As2 Ir1 La2 O2 Pd1 in #115; DFT-r2SCAN; convex hull distance ΔE_hull: 29 meV/atom; cohesive energy: 5.84 eV per atom; DOS at the Fermi level: 0.44 per eV per atom; unenhanced Sommerfeld coefficient γ: 8.32 mJ/(mol K²); ρ: 8.48 g/cc; DFT+SOC formation energy: -2.028 eV per atom
Ta2Nb3Au in P4/mmm; DFT-r2SCAN; convex hull distance ΔE_hull: 66 meV/atom; cohesive energy: 6.48 eV per atom; DOS at the Fermi level: 0.95 per eV per atom; unenhanced Sommerfeld coefficient γ: 13.50 mJ/(mol K²); ρ: 12.93 g/cc; DFT+SOC formation energy: -0.054 eV per atom
La1 Ni1 in #63; DFT-r2SCAN; superconducting gap Δ: 0.41 meV; relative spread of the superconducting gap: 38 %; London penetration length: 58 nm; coherence length: 140 nm; phonon-enhanced Sommerfeld coefficient: 6.5 mJ/(K² mol of formula units); sum of the spin-up and spin-down DOS at the Fermi energy: 0.79 per eV per atom [experiment: Sommerfeld coefficient = 5 mJ/(mol K²)]
ordered Ni3Sn0.75Si0.25 in #123; DFT-r2SCAN; convex hull distance ΔE_hull: 13 meV/atom; cohesive energy: 4.59 eV per atom; DOS at the Fermi level: 0.39 per eV per atom; unenhanced Sommerfeld coefficient γ: 3.68 mJ/(mol K²); ρ: 9.41 g/cc; DFT+SOC formation energy: -0.197 eV per atom
Co5 Pt1 in #38; DFT-r2SCAN; convex hull distance ΔE_hull: 66 meV/atom; cohesive energy: 4.90 eV per atom; DOS at the Fermi level: 0.79 per eV per atom; unenhanced Sommerfeld coefficient γ: 11.22 mJ/(mol K²); ρ: 11.67 g/cc; DFT+SOC formation energy: -0.011 eV per atom
N6 Sr3 U1 Zr2 in #12; DFT-r2SCAN; entropy of lattice vibrations at 50 K: 17 J/(mol K); entropy of lattice vibrations at 100 K: 71 J/(mol K); entropy of lattice vibrations at 200 K: 185 J/(mol K); entropy of lattice vibrations at 298 K: 278 J/(mol K); entropy of lattice vibrations at 600 K: 469 J/(mol K); entropy of lattice vibrations at 1000 K: 618 J/(mol K)
Au11 Ca1 Pd1 in #12; DFT-r2SCAN; convex hull distance ΔE_hull: 28 meV/atom; cohesive energy: 3.58 eV per atom; DOS at the Fermi level: 0.27 per eV per atom; unenhanced Sommerfeld coefficient γ: 8.3 mJ/(mol K²); ρ: 15.6 g/cc; DFT+SOC formation energy: -0.210 eV per atom
As1 Co1 Mn1 O6 in #15; r2SCAN+U; heat capacity at 50 K and constant volume: 9.9 J/(mol K); heat capacity at 100 K and constant volume: 44.1 J/(mol K); heat capacity at 200 K and constant volume: 113.4 J/(mol K); heat capacity at 298 K and constant volume: 156.6 J/(mol K); heat capacity at 600 K and constant volume: 203.4 J/(mol K); heat capacity at 1000 K and constant volume: 216.0 J/(mol K)
P1 Pt1 Y1 in #194; DFT-r2SCAN; convex hull distance ΔE_hull: 9 meV/atom; cohesive energy: 5.90 eV per atom; DOS at the Fermi level: 0.42 per eV per atom; unenhanced Sommerfeld coefficient γ: 2.97 mJ/(mol K²); ρ: 9.17 g/cc; DFT+SOC formation energy: -1.497 eV per atom
AgFeCr4Se8 in F-43m; DFT-r2SCAN; entropy of lattice vibrations at 50 K: 46 J/(mol K); entropy of lattice vibrations at 100 K: 154 J/(mol K); entropy of lattice vibrations at 200 K: 339 J/(mol K); entropy of lattice vibrations at 298 K: 465 J/(mol K); entropy of lattice vibrations at 600 K: 701 J/(mol K); entropy of lattice vibrations at 1000 K: 878 J/(mol K)
Sr2Ir3ZnSi4 in P-4m2; DFT-r2SCAN; convex hull distance ΔE_hull: 122 meV/atom; cohesive energy: 5.20 eV per atom; DOS at the Fermi level: 0.56 per eV per atom; unenhanced Sommerfeld coefficient γ: 13.2 mJ/(mol K²); ρ: 8.63 g/cc; DFT+SOC formation energy: -0.681 eV per atom
Si0.7Al0.3O1.212N0.426 glass; r2SCAN+rVV10 (remark: a learned potential made the glass); lattice vibrational entropy at 300 K: 1.52 k_B per atom; zero-point energy: 103 meV/atom
Ag4 Rh1 in #87, uniaxial strain ε = +2.4% along [001]; PBEsol+DMFT; electronic specific-heat coefficient γ: 6.550 mJ/(mol K²)
Ti2W in I4/mmm; PBEsol+DMFT; electronic specific-heat coefficient γ: 14.721 mJ/(mol K²)
C3 Ga1 N1 Si3 in #160; a learned potential, harmonic, at constant volume, without any electrons' part, on a structure that the potential relaxed and DFT didn't; constant-volume heat capacity CV at 298 K (MLIP, harmonic approximation): 112.8 J/(mol K)
KAl3(SO4)2(OH)6 in R-3m; DFT-r2SCAN; entropy of lattice vibrations at 50 K: 13 J/(mol K); entropy of lattice vibrations at 100 K: 60 J/(mol K); entropy of lattice vibrations at 200 K: 187 J/(mol K); entropy of lattice vibrations at 298 K: 312 J/(mol K); entropy of lattice vibrations at 600 K: 619 J/(mol K); entropy of lattice vibrations at 1000 K: 894 J/(mol K) [experiment: standard entropy = 328 J/(mol K) (alunite, 298 K, synthetic, almost stoichiometric)]
ordered Ba0.5Ca0.5CoF4 in #2; r2SCAN+U; heat capacity at 50 K and constant volume: 28.8 J/(mol K); heat capacity at 100 K and constant volume: 69.6 J/(mol K); heat capacity at 200 K and constant volume: 115.2 J/(mol K); heat capacity at 298 K and constant volume: 132.0 J/(mol K); heat capacity at 600 K and constant volume: 144.6 J/(mol K); heat capacity at 1000 K and constant volume: 147.6 J/(mol K)
Mg1 N4 Re2 in #194; r2SCAN, harmonic, at constant volume; lattice specific heat at 298 K in the harmonic approximation (r2SCAN): 114.8 J/(mol K)
Ru1 Y4 Zn3 in #123; DFT-r2SCAN; convex hull distance ΔE_hull: 11 meV/atom; cohesive energy: 3.79 eV per atom; DOS at the Fermi level: 0.73 per eV per atom; unenhanced Sommerfeld coefficient γ: 13.84 mJ/(mol K²); ρ: 6.19 g/cc
La1 Nb2 O6 in #12; PBEsol+DMFT; electronic specific-heat coefficient γ: 1.998 mJ/(mol K²)
F12 Sr1 Tl2 V3 in #12; r2SCAN+U; convex hull distance ΔE_hull: 11 meV/atom; DOS at the Fermi level: 0.21 per eV per atom; unenhanced Sommerfeld coefficient γ: 8.8 mJ/(mol K²); ρ: 5.20 g/cc; DFT+SOC formation energy: -3.067 eV per atom
Mg8 Pd2 Sn1 in #12; DFT-r2SCAN; convex hull distance ΔE_hull: 78 meV/atom; cohesive energy: 2.58 eV per atom; DOS at the Fermi level: 0.32 per eV per atom; unenhanced Sommerfeld coefficient γ: 8.2 mJ/(mol K²); ρ: 3.73 g/cc; DFT+SOC formation energy: -0.295 eV per atom
AgCuCo2F8 in Cmmm; r2SCAN+U; convex hull distance ΔE_hull: 33 meV/atom; DOS at the Fermi level: 0.32 per eV per atom; unenhanced Sommerfeld coefficient γ: 9.1 mJ/(mol K²); ρ: 4.97 g/cc
chromium aluminum carbide (Cr2AlC) in #160; DFT-r2SCAN; heat capacity at constant pressure (T = 300 K): 80.4 J/(mol K); specific heat c at T = 300 K: 0.561 J/g·K; electronic specific heat Cel: 1.2 J/(mol K) [experiment: Cr2AlC (P63/mmc): heat capacity = 84 J/(mol K) (ceramic, 298 K)]
Sc2IrGe2 in C2/m; DFT-r2SCAN; convex hull distance ΔE_hull: 25 meV/atom; cohesive energy: 5.54 eV per atom; DOS at the Fermi level: 0.41 per eV per atom; unenhanced Sommerfeld coefficient γ: 4.80 mJ/(mol K²); ρ: 7.83 g/cc; DFT+SOC formation energy: -0.949 eV per atom
N1 Sb1 U1 in #129; DFT-r2SCAN; convex hull distance ΔE_hull: 65 meV/atom; cohesive energy: 5.44 eV per atom; DOS at the Fermi level: 0.74 per eV per atom; unenhanced Sommerfeld coefficient γ: 5.22 mJ/(mol K²); ρ: 10.59 g/cc; DFT+SOC formation energy: -1.222 eV per atom
Ag14Te86 glass; r2SCAN+rVV10 (remark: a learned potential made the glass); lattice vibrational entropy at 300 K: 6.24 k_B per atom; zero-point energy: 15.6 meV/atom
Sc2Zr3Fe2 in C2/m; DFT-r2SCAN; heat capacity at 50 K and constant volume: 49.0 J/(mol K); heat capacity at 100 K and constant volume: 116.2 J/(mol K); heat capacity at 200 K and constant volume: 156.1 J/(mol K); heat capacity at 298 K and constant volume: 165.9 J/(mol K); heat capacity at 600 K and constant volume: 172.2 J/(mol K); heat capacity at 1000 K and constant volume: 173.6 J/(mol K)
Co1 Pt1 Ru1 W1 in #47; PBEsol+DMFT; electronic specific-heat coefficient γ: 12.524 mJ/(mol K²)
Co1 Sn3 Y1 in #65; DFT-r2SCAN; convex hull distance ΔE_hull: 61 meV/atom; cohesive energy: 4.05 eV per atom; DOS at the Fermi level: 0.55 per eV per atom; unenhanced Sommerfeld coefficient γ: 6.50 mJ/(mol K²); ρ: 7.26 g/cc; DFT+SOC formation energy: -0.324 eV per atom
Ba1 S6 Sb2 Sn1 in #15; PET-MAD, harmonic, on a structure that the potential relaxed and DFT didn't; ω_upper/ω_lower of the lowest phonon gap (MLIP, 1 if none): 1.18; ZPE (MLIP): 32.5 meV/atom; vibrational entropy at 298 K from a machine-learning potential: 361 J/(mol K)
TaCo2Au in P4/mmm; DFT-r2SCAN; convex hull distance ΔE_hull: 107 meV/atom; cohesive energy: 5.20 eV per atom; DOS at the Fermi level: 0.34 per eV per atom; unenhanced Sommerfeld coefficient γ: 3.20 mJ/(mol K²); ρ: 14.97 g/cc; DFT+SOC formation energy: -0.028 eV per atom